Calculated properties

* Sr₂CdAs₂ in Cmc2₁, no. 36, (1 3 0) surface, outermost layer Sr, subsurface Cd, from the bulk band edges: HSE06 surface ionization energy 3.33 eV
* Rb₂Te₃ in Immm, no. 71: r2SCAN+rVV10 electric field gradient V_zz at Rb 1.14 ×10²¹ V/m², quadrupole asymmetry parameter for rubidium 0.82, Rb quadrupolar coupling constant C_Q (absolute value) 3.70 MHz, max. NQR freq. (Rb) 2.04 MHz
* Ag₃SnTe₃ in R3̄, no. 148: r2SCAN+rVV10 imaginary part of the interband dielectric function at 3 eV 16, imaginary part of the interband dielectric function at 5 eV 6.2
* HgVO₃ in P1̄, no. 2: r2SCAN+rVV10 elastic constant C24 -1.2 GPa, elastic constant C25 -8.8 GPa, elastic constant C26 9.9 GPa, elastic constant C34 -3.8 GPa, elastic constant C35 -7.8 GPa, elastic constant C36 9.0 GPa
* MgIn2O4 in R3m: r2SCAN lowest optical phonon frequency at Γ (imaginary shown as negative) 96.04 cm^-1, direction-averaged lattice contribution to the thermal conductivity at 300 K 16.32 W m-1 K-1, κ_L perpendicular to c at 300 K 17.20 W m-1 K-1, lattice thermal conductivity κ_L along c at 300 K 14.54 W m-1 K-1, direction-averaged lattice contribution to the thermal conductivity at 300 K with every element isotopically pure 16.36 W m-1 K-1
* Pd8Pt7OsF48 in R-3: r2SCAN0 ρ 6.55 g cm⁻³, energy relative to competing phases -2 meV/atom
* Ti₆In₂S in P6̄2m, no. 189: r2SCAN log-log slope of magnetic moment versus volume 3.62, bulk modulus B 116 GPa
* SrFe₃(P₂O₇)₂ in P2₁/c, no. 14, at a temperature of 600 K: r2SCAN+U upper cut-off frequency enclosing 50% of the integrated spectral thermal conductivity κ(ω) 60 cm^-1, upper cut-off frequency enclosing 90% of the integrated spectral thermal conductivity κ(ω) 199 cm^-1
* lithium scandate in I4₁/amd, no. 141, using the LiAlO₂ cell parameters: LDA calculated bandgap 3.39 eV
* AgZn3InS5 in P1, Mn on Zn's site, site 1a at 0.5 0.94 0.79: r2SCAN with HSE06 band edges zero-phonon line for electron capture in charge state +1 2.06 eV, Franck–Condon shift for electron capture at charge +1 0.17 eV, average phonon energy for electron capture in charge state +1 34 meV, luminescence band maximum for radiative capture of an electron by the defect with charge +1 1.88 eV
* h-lutetium manganite in P6₃cm, no. 185: PBEsol net magnetic moment μ 0.27 μB per atom
* copper(II) hexafluorosilicate in P1̄, no. 2, using the CuGeF₆ cell parameters: r2SCAN ⟨d_NN⟩ 1.730 Å, ⟨d⟩ from the Si site to its 6 NNs 1.705 Å
* H-phase Ti₂AlN: r2SCAN ρλ figure of merit along the worst transport axis 14.2 ×10⁻¹⁶ Ω m²
* BaMnTaO₅ in Pbam, no. 55: r2SCAN+U ρ 6.50 g cm⁻³, energy relative to competing phases 81 meV/atom
* MnFe₃Si₄ in R3, no. 146, (112̄0) surface, outermost layer a half layer of Si, subsurface FeSi and, on the other side, outermost layer a half layer of Si, subsurface Si and MnSi: r2SCAN average surface formation energy 2.09 J/m², mean tensile surface stress averaged over in-plane directions 1.2 N/m
* TaAu₂ in I4/mmm, no. 139: r2SCAN ρλ perpendicular to the c-axis 13.54 10⁻¹⁶ Ω m², (ρλ)_c 12.84 10⁻¹⁶ Ω m²
* Na₂MnFeF₇ in Imma, no. 74: r2SCAN+U minimum iron–fluorine bond distance d_min 1.93 Å, minimum manganese–fluorine bond distance d_min 2.05 Å, minimum sodium–fluorine bond distance d_min 2.22 Å
* Ba₃RuO₇ in P4/mbm, no. 127, (1 0 0) surface, outermost layer Ba, subsurface O: r2SCAN displacement of surface barium atoms away from the middle of the slab -0.14 Å
* HgGa₂O₄ in Fd3̄m, no. 227: r2SCAN heat of formation -1.56 eV/atom
* AcCuGa₆ in P4/mmm, no. 123: r2SCAN electric field gradient V_zz at Ac 1.50 ×10²¹ V/m², quadrupole asymmetry parameter for actinium 0.00, electric field gradient V_zz at Cu 0.26 ×10²¹ V/m², quadrupole asymmetry parameter for copper 0.00, Cu quadrupolar coupling constant C_Q (absolute value) 1.37 MHz, max. NQR freq. (Cu) 0.687 MHz
* ZnNiP₂O₇ in P2₁/c, no. 14: r2SCAN+U occupation n_3d per Zn atom 10, Zn 3d-band center vs. VBM (occupied states) -4.04 eV, occupation n_3d per Ni atom 8.2, Ni 3d-band center vs. VBM (occupied states) -2.33 eV, occupation n_3p per P atom 1.1, P 3p-band center vs. VBM (occupied states) -5.74 eV
* Ni₂Co(PO₄)₂ in P2₁, no. 4: r2SCAN+U ρ 4.31 g cm⁻³, energy relative to competing phases 2 meV/atom
* CsV3F9 in P6/mmm: r2SCAN+U electric field gradient V_zz at Cs 4.76 ×10²¹ V/m², quadrupole asymmetry parameter for cesium 0.00, Cs quadrupolar coupling constant C_Q (absolute value) 0.395 MHz, max. NQR freq. (Cs) 0.085 MHz, electric field gradient V_zz at V -5.20 ×10²¹ V/m², quadrupole asymmetry parameter for vanadium 0.30
* Cu₂CdGeTe₂S₂ in C2, no. 5: r2SCAN c_v at 298 K 0.298 J/(g K)